- hexagonal intermetallic SmPd2Al3 (P6/mmm, #191): r²SCAN0 volume of the conventional unit cell 105.8 Å³, number of atoms in the cell 6
- tetragonal MgLa2InN (magnesium lanthanum indium nitride) (P4/mmm, #123): MS-B86bl volume of the conventional unit cell (Z = 1) 120.1 Å³, volume per atom 24.02 Å³
- hexagonal KO (potassium oxide) (P63/mmc, #194): SCAN volume of the conventional unit cell 139.5 Å³, number of atoms in the cell 8, volume per atom 17.44 Å³
- orthorhombic intermetallic Co3Pd (Pmmn, #59): EAM (force field) volume of the conventional unit cell 97.32 Å³, number of formula units Z 2
- InGaAl2P3As (Cm): LDA volume of the conventional unit cell (16 atoms) 348.1 Å³
- Ca4Ni3C5 (C2/m): r2SCAN volume of the conventional unit cell 372.2 Å³, number of atoms in the cell 24, volume per atom 15.51 Å³
- tetragonal PbSrHf2O6 (lead strontium hafnium oxide) (P4mm, #99): SevenNet-0 (machine-learned potential) volume of the conventional unit cell (10 atoms) 143.7 Å³, volume per atom 14.37 Å³
- MnNi3Al2 (P-3m1): PBEsol volume of the conventional unit cell 140.1 Å³, number of atoms in the cell 12
- ZnHfN2 (I-42d): PBEsol volume of the conventional unit cell 213.5 Å³, number of atoms in the cell 16
- CaIr2Ge2 (I4/mmm): LDA volume of the conventional unit cell 173.8 Å³, number of atoms in the cell 10, volume per atom 17.38 Å³
- orthorhombic CaRu2CP (Cmcm, #63): r2SCAN volume of the conventional unit cell (Z = 4) 294.0 Å³
- Zn4SnSiO8 (P3m1): r2SCAN volume of the conventional unit cell (14 atoms) 161.0 Å³
- Sr3PbZr4Se12 (Pm): r2SCAN volume of the conventional unit cell 528.5 Å³, number of atoms in the cell 20
- Cu3AsS3Se (Aem2): PET-OMat-S (machine-learned potential) volume of the conventional unit cell (32 atoms) 621.9 Å³
- NaErCl4 (P2/c): PBEsol volume of the conventional unit cell (Z = 2) 322.8 Å³
- 1T-PtSe2: r²SCAN+rVV10 volume of the conventional unit cell (Z = 1) 63.48 Å³
- ThUC2 (R-3m): r2SCAN volume of the conventional unit cell (hexagonal axes) 202.6 Å³, number of atoms in the cell 12
- rhombohedral K4MgSb2 (potassium magnesium antimonide) (R-3m, #166): r²SCAN+rVV10 volume of the conventional unit cell (hexagonal axes, 21 atoms) 940.2 Å³
- orthorhombic MgAuO2 (magnesium gold oxide) (Cmmm, #65): r2SCAN volume of the conventional unit cell 191.4 Å³, number of atoms in the cell 16
- monoclinic Pb6Sn2Te3S5 (Cm, #8): PBEsol volume of the conventional unit cell 908.7 Å³, number of formula units Z 2
- orthorhombic RuAuO3 (ruthenium gold oxide) (Pmmm, #47): PBEsol volume of the conventional unit cell 58.53 Å³, number of atoms in the cell 5, volume per atom 11.71 Å³
- monoclinic intermetallic TiNb8 (C2/m, #12): GFN1-xTB (tight binding) volume of the conventional unit cell 331.6 Å³, number of atoms in the cell 18, volume per atom 18.42 Å³
- cubic intermetallic Y3FeIn (Pm-3m, #221): PET-OMat-S (machine-learned potential) volume of the conventional unit cell 136.3 Å³, number of atoms in the cell 5
- hexagonal ZrMoN2 (zirconium molybdenum nitride) (P-6, #174): r²SCAN+SOC volume of the conventional unit cell (12 atoms) 140.7 Å³
- triclinic Ba2B10O17 (P-1, #2): optB86b-vdW volume of the conventional unit cell 617.1 Å³, number of formula units Z 2, volume per atom 10.64 Å³
- BaErVO4 (P212121): PBE+U volume of the conventional unit cell 485.0 Å³, number of atoms in the cell 28
- LiVAs2O7 (P21): PBE+U volume of the conventional unit cell 302.3 Å³, number of formula units Z 2
- NiAs-type PtSn: PET-OMat-S (machine-learned potential) volume of the conventional unit cell (4 atoms) 83.20 Å³
- tetragonal intermetallic MnCoPd3Fe3 (P-4m2, #115): SevenNet-l3i5 (machine-learned potential) volume of the conventional unit cell (Z = 1) 106.2 Å³
- rhombohedral Y2SnTe (yttrium tin telluride) (R-3m, #166): r²SCAN+rVV10 volume of the conventional unit cell (hexagonal axes, Z = 3) 358.0 Å³
- SnGe2Se3 (Cm): PBEsol volume of the conventional unit cell (Z = 2) 293.3 Å³, volume per atom 24.45 Å³
- orthorhombic La3Au2N (lanthanum gold nitride) (Cmcm, #63): PBEsol volume of the conventional unit cell (Z = 4) 603.1 Å³